Computed values

Compound	Symmetry	Functional	Result	experiment
Rb<sub>3</sub>Ag<sub>2</sub>Br<sub>7</sub>	I4/mmm	r²SCAN+rVV10	energy above the hull (EAH) 1 meV atom⁻¹; cohesive energy per atom 2.80 eV atom⁻¹; Fermi-level density of states 0.18 per eV per atom; band value of the electronic specific heat coefficient 4.9 mJ/(mol K²); density ρ 4.43 g/cm^3	-
AgCrIrO6	P-31c	r²SCAN	energy above the hull (EAH) 131 meV atom⁻¹; cohesive energy per atom 4.42 eV atom⁻¹; Fermi-level density of states 0.46 per eV per atom; band value of the electronic specific heat coefficient 9.81 mJ/(mol K²); density ρ 7.27 g/cm^3; DFT+SOC formation energy -1.041 eV atom⁻¹	-
MnRuRhGa	F-43m	r²SCAN	energy above the hull (EAH) 11 meV atom⁻¹; cohesive energy per atom 4.95 eV atom⁻¹; Fermi-level density of states 0.49 per eV per atom; band value of the electronic specific heat coefficient 4.68 mJ/(mol K²); density ρ 10.13 g/cm^3	-
Pd<sub>5</sub>PtAl<sub>6</sub>	Immm	r²SCAN	energy above the hull (EAH) 46 meV atom⁻¹; cohesive energy per atom 4.90 eV atom⁻¹; Fermi-level density of states 0.30 per eV per atom; band value of the electronic specific heat coefficient 8.6 mJ/(mol K²); density ρ 8.64 g/cm^3; DFT+SOC formation energy -0.911 eV atom⁻¹	-
EuRuGe	P4/nmm	r²SCAN	energy above the hull (EAH) 0.0 meV atom⁻¹; cohesive energy per atom 4.74 eV atom⁻¹; Fermi-level density of states 0.62 per eV per atom; band value of the electronic specific heat coefficient 4.35 mJ/(mol K²); density ρ 8.40 g/cm^3	-
Ba<sub>6</sub>Ag<sub>5</sub>Ge	Immm	r²SCAN	energy above the hull (EAH) 59 meV atom⁻¹; cohesive energy per atom 2.84 eV atom⁻¹; Fermi-level density of states 0.78 per eV per atom; band value of the electronic specific heat coefficient 22.1 mJ/(mol K²); density ρ 5.87 g/cm^3	-
NbPd<sub>2</sub>Cu	I4/mmm	r²SCAN	energy above the hull (EAH) 40 meV atom⁻¹; cohesive energy per atom 4.92 eV atom⁻¹; Fermi-level density of states 0.51 per eV per atom; band value of the electronic specific heat coefficient 4.84 mJ/(mol K²); density ρ 10.5 g/cm^3	-
Co<sub>2</sub>Ni<sub>3</sub>	I4/mmm	r²SCAN	energy above the hull (EAH) 8 meV atom⁻¹; cohesive energy per atom 4.69 eV atom⁻¹; Fermi-level density of states 0.73 per eV per atom; band value of the electronic specific heat coefficient 8.55 mJ/(mol K²); density ρ 9.22 g/cm^3	Co0.4Ni0.6 (alloy, Fm-3m): density 9 g/cm³ (film, electrodeposited)
Zr<sub>2</sub>Ni	C2/m	r²SCAN	energy above the hull (EAH) 16 meV atom⁻¹; cohesive energy per atom 5.63 eV atom⁻¹; Fermi-level density of states 0.95 per eV per atom; band value of the electronic specific heat coefficient 6.69 mJ/(mol K²); density ρ 7.10 g/cm^3	Zr2Ni (CuAl2 type, I4/mcm): Sommerfeld coefficient 14.55 mJ/(mol K²); Zr2Ni (I4/mcm): density 7.234 g/cm³ (single crystal, 293 K)
Ti2Pd3In2	R-3m	r²SCAN	energy above the hull (EAH) 83 meV atom⁻¹; cohesive energy per atom 4.27 eV atom⁻¹; Fermi-level density of states 0.48 per eV per atom; band value of the electronic specific heat coefficient 7.91 mJ/(mol K²); density ρ 8.49 g/cm^3	-
Sr3Rh2Pd2As4	P-3m1	r²SCAN	energy above the hull (EAH) 44 meV atom⁻¹; cohesive energy per atom 4.22 eV atom⁻¹; Fermi-level density of states 0.44 per eV per atom; band value of the electronic specific heat coefficient 11.4 mJ/(mol K²); density ρ 6.60 g/cm^3	-
SrCuMnS3	P21/m	r²SCAN	energy above the hull (EAH) 59 meV atom⁻¹; cohesive energy per atom 4.20 eV atom⁻¹; Fermi-level density of states 0.40 per eV per atom; band value of the electronic specific heat coefficient 5.64 mJ/(mol K²); density ρ 4.35 g/cm^3	-
Ca2C2At	C2/c	r²SCAN	energy above the hull (EAH) 63 meV atom⁻¹; Fermi-level density of states 0.55 per eV per atom; band value of the electronic specific heat coefficient 6.45 mJ/(mol K²); density ρ 4.46 g/cm^3; DFT+SOC formation energy -0.557 eV atom⁻¹	-
CePt<sub>4</sub>In	F-43m	r²SCAN	energy above the hull (EAH) 7 meV atom⁻¹; cohesive energy per atom 5.72 eV atom⁻¹; Fermi-level density of states 0.81 per eV per atom; band value of the electronic specific heat coefficient 11.40 mJ/(mol K²); density ρ 15.53 g/cm^3; DFT+SOC formation energy -0.852 eV atom⁻¹	Sommerfeld coefficient 1752 mJ/(mol K²) (value reached at low temperature)
Ba<sub>2</sub>AgZn<sub>4</sub>Si<sub>3</sub>	P-4m2	r²SCAN	energy above the hull (EAH) 61 meV atom⁻¹; cohesive energy per atom 2.98 eV atom⁻¹; Fermi-level density of states 0.32 per eV per atom; band value of the electronic specific heat coefficient 7.5 mJ/(mol K²); density ρ 5.76 g/cm^3	-
YbPtZn	Pnma	r²SCAN	energy above the hull (EAH) 0.0 meV atom⁻¹; cohesive energy per atom 4.04 eV atom⁻¹; Fermi-level density of states 0.65 per eV per atom; band value of the electronic specific heat coefficient 4.62 mJ/(mol K²); density ρ 12.57 g/cm^3; DFT+SOC formation energy -0.983 eV atom⁻¹	-
Mn2FeSi	F-43m	r²SCAN	energy above the hull (EAH) 53 meV atom⁻¹; cohesive energy per atom 4.17 eV atom⁻¹; Fermi-level density of states 0.39 per eV per atom; band value of the electronic specific heat coefficient 3.68 mJ/(mol K²); density ρ 7.13 g/cm^3	-
Ba2Ag3In	Cm	r²SCAN	energy above the hull (EAH) 52 meV atom⁻¹; cohesive energy per atom 2.84 eV atom⁻¹; Fermi-level density of states 0.48 per eV per atom; band value of the electronic specific heat coefficient 6.84 mJ/(mol K²); density ρ 6.75 g/cm^3	-
Hf<sub>2</sub>RhGe<sub>2</sub>	C2/m	r²SCAN	energy above the hull (EAH) 35 meV atom⁻¹; cohesive energy per atom 5.99 eV atom⁻¹; Fermi-level density of states 0.36 per eV per atom; band value of the electronic specific heat coefficient 4.20 mJ/(mol K²); density ρ 11.65 g/cm^3; DFT+SOC formation energy -0.802 eV atom⁻¹	-
Ti2NbPt3	Imma	r²SCAN	energy above the hull (EAH) 21 meV atom⁻¹; cohesive energy per atom 6.36 eV atom⁻¹; Fermi-level density of states 0.67 per eV per atom; band value of the electronic specific heat coefficient 9.48 mJ/(mol K²); density ρ 13.72 g/cm^3; DFT+SOC formation energy -0.879 eV atom⁻¹	-
BaTi<sub>4</sub>Se<sub>8</sub>	R-3m	r²SCAN+rVV10	energy above the hull (EAH) 22 meV atom⁻¹; cohesive energy per atom 4.84 eV atom⁻¹; Fermi-level density of states 0.55 per eV per atom; band value of the electronic specific heat coefficient 16.9 mJ/(mol K²); density ρ 4.54 g/cm^3	-
BaRh6Sb4	P-6m2	r²SCAN	energy above the hull (EAH) 25 meV atom⁻¹; cohesive energy per atom 4.64 eV atom⁻¹; Fermi-level density of states 0.55 per eV per atom; band value of the electronic specific heat coefficient 14.4 mJ/(mol K²); density ρ 9.95 g/cm^3; DFT+SOC formation energy -0.555 eV atom⁻¹	-
VFeCoRh	I-4m2	r²SCAN	energy above the hull (EAH) 162 meV atom⁻¹; cohesive energy per atom 5.05 eV atom⁻¹; Fermi-level density of states 0.68 per eV per atom; band value of the electronic specific heat coefficient 6.40 mJ/(mol K²); density ρ 8.88 g/cm^3	-
CaAg<sub>4</sub>Au<sub>4</sub>	I4/mmm	r²SCAN	energy above the hull (EAH) 74 meV atom⁻¹; cohesive energy per atom 3.26 eV atom⁻¹; Fermi-level density of states 0.31 per eV per atom; band value of the electronic specific heat coefficient 6.48 mJ/(mol K²); density ρ 12.63 g/cm^3; DFT+SOC formation energy -0.226 eV atom⁻¹	-